## hexagonal WC (P-6m2)
r2SCAN0 results
Debye temperature: 692 K
observed: Debye temperature 621 K (calorimetric, per gram-atom of alloy, low-temperature heat capacity)